Computed values

Ta4Nb7 (P-1) | r2SCAN meta-GGA | energy above the hull (EAH): 4 meV atom⁻¹ | cohesive energy of the solid: 6.99 eV atom⁻¹ | density of states at the Fermi level: 1.33 per eV per atom | unrenormalised electronic heat capacity coefficient: 34.5 mJ/(mol K²) | crystallographic density Dx: 11.5 g/cm3 | ΔEf with SOC: -0.003 eV atom⁻¹
TiV₃Ga₂C₂ (P3m1) | r2SCAN meta-GGA | energy above the hull (EAH): 2 meV atom⁻¹ | cohesive energy of the solid: 5.60 eV atom⁻¹ | density of states at the Fermi level: 0.44 per eV per atom | unrenormalised electronic heat capacity coefficient: 8.24 mJ/(mol K²) | crystallographic density Dx: 6.21 g/cm3
hexagonal Sm₂O₃ (P3̄m1) | r2SCAN meta-GGA | heat capacity Cv at 50 K: 21.5 J/(mol K) | heat capacity Cv at 100 K: 50.0 J/(mol K) | heat capacity Cv at 200 K: 86.5 J/(mol K) | heat capacity Cv at 298 K: 103.5 J/(mol K) | heat capacity Cv at 600 K: 118.5 J/(mol K) | heat capacity Cv at 1000 K: 122.5 J/(mol K); vs experiment: Sm2O3 (phase not stated): heat capacity 118 J/(mol K) (293 K)
Ca₂Ag₁₂Al₅ (R3̄m) | r2SCAN meta-GGA | energy above the hull (EAH): 25 meV atom⁻¹ | cohesive energy of the solid: 3.15 eV atom⁻¹ | density of states at the Fermi level: 0.26 per eV per atom | unrenormalised electronic heat capacity coefficient: 11.4 mJ/(mol K²) | crystallographic density Dx: 7.06 g/cm3
Sc₆Ni₂Zn (Immm) | r2SCAN meta-GGA | energy above the hull (EAH): 8 meV atom⁻¹ | cohesive energy of the solid: 4.20 eV atom⁻¹ | density of states at the Fermi level: 0.92 per eV per atom | unrenormalised electronic heat capacity coefficient: 19.53 mJ/(mol K²) | crystallographic density Dx: 4.27 g/cm3
K₃YF₆ (P2₁/c) | r2SCAN meta-GGA | heat capacity Cv at 50 K: 75 J/(mol K) | heat capacity Cv at 100 K: 146 J/(mol K) | heat capacity Cv at 200 K: 207 J/(mol K) | heat capacity Cv at 298 K: 227 J/(mol K) | heat capacity Cv at 600 K: 243 J/(mol K) | heat capacity Cv at 1000 K: 247 J/(mol K)
Sr2PbGe2 (Cmmm) | r2SCAN meta-GGA | energy above the hull (EAH): 0.0 meV atom⁻¹ | cohesive energy of the solid: 3.47 eV atom⁻¹ | density of states at the Fermi level: 0.33 per eV per atom | unrenormalised electronic heat capacity coefficient: 3.90 mJ/(mol K²) | crystallographic density Dx: 6.03 g/cm3 | ΔEf with SOC: -0.647 eV atom⁻¹
Cu₂SiTe₄ (P4̄2m) | r2SCAN+rVV10 | energy above the hull (EAH): 62 meV atom⁻¹ | cohesive energy of the solid: 3.34 eV atom⁻¹ | density of states at the Fermi level: 0.65 per eV per atom | unrenormalised electronic heat capacity coefficient: 10.71 mJ/(mol K²) | crystallographic density Dx: 5.84 g/cm3 | ΔEf with SOC: -0.043 eV atom⁻¹
BaCaFe₄O₇ (Cc) | r2SCAN+U | heat capacity Cv at 50 K: 58 J/(mol K) | heat capacity Cv at 100 K: 130 J/(mol K) | heat capacity Cv at 200 K: 218 J/(mol K) | heat capacity Cv at 298 K: 263 J/(mol K) | heat capacity Cv at 600 K: 306 J/(mol K) | heat capacity Cv at 1000 K: 317 J/(mol K)
V₅Mn₆Si (0 1 0) (Cmmm), 6.0 Å film | PBEsol+DMFT | electronic specific heat coefficient: 51.65 mJ/(mol K²)
Nb5AlSb2 (I4/mcm) | r2SCAN meta-GGA | energy above the hull (EAH): 15 meV atom⁻¹ | cohesive energy of the solid: 5.48 eV atom⁻¹ | density of states at the Fermi level: 0.45 per eV per atom | unrenormalised electronic heat capacity coefficient: 8.48 mJ/(mol K²) | crystallographic density Dx: 8.30 g/cm3 | ΔEf with SOC: -0.377 eV atom⁻¹
YRh₃Si₂ (P6/mmm) | r2SCAN meta-GGA | energy above the hull (EAH): 48 meV atom⁻¹ | cohesive energy of the solid: 6.05 eV atom⁻¹ | density of states at the Fermi level: 0.25 per eV per atom | unrenormalised electronic heat capacity coefficient: 3.54 mJ/(mol K²) | crystallographic density Dx: 7.92 g/cm3